With GGA-PBE, we obtain for O₆OsSr₂Zn [P4/mmm] a conventional cell volume (Z = 1) of 130.6 Å³.

Calculations on AlCuIrRu [P4mm] with rSCAN yield a conventional cell volume of 52.41 Å³ and a number of atoms in the cell of 4.

Calculations on B₄Os₃RhSr [I4̄] with r2SCAN meta-GGA yield a conventional cell volume (Z = 8) of 870.5 Å³ and a volume per atom of 12.09 Å³.

Calculations on N₅Nb₃V₂ [P6̄m2] with mBEEF yield a conventional cell volume (Z = 1) of 98.61 Å³ and a volume per atom of 9.861 Å³.

With r2SCANh, we obtain for bcc Fe [Im-3m] a conventional cell volume (2 atoms) of 24.12 Å³.

With MACE-MPA-0 (machine-learned potential), we obtain for Y8Cu3Au3Zn2 [I4/mmm] a conventional cell volume (Z = 2) of 724.2 Å³ and a volume per atom of 22.63 Å³.

With MACE-MPA-0 (machine-learned potential), we obtain for CuGa₂Zr [P4/nmm] a conventional cell volume of 134.5 Å³, a number of atoms in the cell of 8 and a volume per atom of 16.82 Å³.

With r2SCAN meta-GGA, we obtain for Al₄IrSr [Pmma] a conventional cell volume of 238.7 Å³ and a number of formula units Z of 2.

Calculations on AlIn₂N₃ [Imm2] with r2SCAN meta-GGA yield a conventional cell volume (12 atoms) of 164.1 Å³ and a volume per atom of 13.67 Å³.

With PBE+D3(BJ), we obtain for PtReS₃Se [P3m1] a conventional cell volume of 108.9 Å³, a number of atoms in the cell of 6 and a volume per atom of 18.15 Å³.

With B3LYP, we obtain for thulium phosphate (TmPO₄) [I4₁/amd] a conventional cell volume of 282.5 Å³ and a number of formula units Z of 4.

With r2SCAN+rVV10, we obtain for HoTe₂Tl [R3̄m] a conventional cell volume (hexagonal axes) of 404.0 Å³ and a number of atoms in the cell of 12.

With PET-OMat-S (machine-learned potential), we obtain for ScSeTe [P1] a conventional cell volume (6 atoms) of 147.3 Å³.

With rev-vdW-DF2, we obtain for ReS₂SnTe₂ [Pmn2₁] a conventional cell volume of 295.4 Å³ and a number of atoms in the cell of 12.

Calculations on In2SbAs [P-6m2] with SevenNet-l3i5 (machine-learned potential) yield a conventional cell volume of 322.8 Å³ and a number of atoms in the cell of 12.

With DFT-LDA, we obtain for AuMg₂Zn₃ [R3̄m] a conventional cell volume (hexagonal axes) of 283.1 Å³, a number of atoms in the cell of 18 and a volume per atom of 15.73 Å³.

With PET-OMat-S (machine-learned potential), we obtain for GaInLi₂SSe₃ [P1] a conventional cell volume of 196.6 Å³ and a number of formula units Z of 1.

With r2SCANh, we obtain for AsCaMg₂Sb [P3m1] a conventional cell volume of 128.8 Å³ and a number of atoms in the cell of 5.

Calculations on Al₅As₈GaIn₂ [Imm2] with PET-OMat-S (machine-learned potential) yield a conventional cell volume (32 atoms) of 799.7 Å³.

With GGA-PBEsol, we obtain for Al₂InN₆Sc₃ [P3̄m1] a conventional cell volume (Z = 1) of 125.7 Å³.

Calculations on GeHf₆Ni₁₆Sn₆ [Fm3̄m] with GGA-PBE yield a conventional cell volume of 1743 Å³ and a number of atoms in the cell of 116.

With PET-OMAD-S (machine-learned potential), we obtain for Ir5Pt [P4/mmm] a conventional cell volume (Z = 1) of 85.18 Å³.

Calculations on Mo₅Ti [P2/m] with GGA-PBE yield a conventional cell volume (Z = 1) of 94.53 Å³.

Calculations on CaCu5-type Ni₅Y with MACE-MPA-0 (machine-learned potential) yield a conventional cell volume (6 atoms) of 82.04 Å³.